DFT results

Q: What does r2SCAN meta-GGA give for the Nb2Mg2O7 (010) surface [C2/m, monoclinic] (MgO2 termination above Nb2O3)?
A: The perpendicular relaxation of the outermost oxygen atoms away from the slab's central plane is 0.07 Å and the perpendicular relaxation of the outermost magnesium atoms away from the slab's central plane is -0.29 Å.

Task: estimate the OFR2 result for Al3CuNi2Y3 [P-62m, hexagonal] (remark: doubtful: it includes the strain energy of another functional's geometry).
Answer: E_f -0.6 eV per atom

Q: What does derived from diffusion Monte Carlo on cohesion (with LDA's fixed nodes) and from the RPA on formation and cohesion (on r2SCAN's orbitals) give for BaSeF [C2/m, monoclinic]?
A: The RPA underestimation of the cohesive energy is 0.16 eV per atom.

Q: What does r2SCAN meta-GGA give for CdHgAg2F8 [F222, orthorhombic]?
A: The net spin moment is 0.2 μ_B/atom.

Q: What does r2SCAN meta-GGA give for MoTa4As4 [I4/m, tetragonal]?
A: The modulus of elasticity in shear is 81.3 GPa, the E is 204 GPa, the transverse contraction ratio is 0.25, the calculated density is 11.3 g/cm^3, the inverse volume compressibility is 138 GPa and the universal anisotropy factor AU is 0.50.

Task: estimate the r2SCAN+rVV10 result for MgGeSe3 [P21/m].
Answer: Ge quadrupolar coupling magnitude 32.5 MHz and maximum germanium nuclear quadrupole resonance (NQR) frequency 5.39 MHz

Task: estimate the r2SCAN meta-GGA result for Pa4CdO10 [I4/m, tetragonal].
Answer: principal EFG component Vzz at the Cd site 0.16 ×10²¹ V/m² and ηQ(Cd) 0.00

Task: estimate the r2SCAN+U result for the Ti4Ba3O9 (100) surface [C2, monoclinic] (BaO termination above O, from the bulk band edges) (remark: The ionisation energy lies outside the usual range, so it may be wrong).
Answer: surface ionization potential 1.5 eV